Formula & Space group & Method & Cell volume V (24 atoms) [Å³] & Volume per atom [Å³] \\
\hline
Cs3Dy2YS6 & C2/m & r2SCAN+rVV10 & 685.4 & 28.56 \\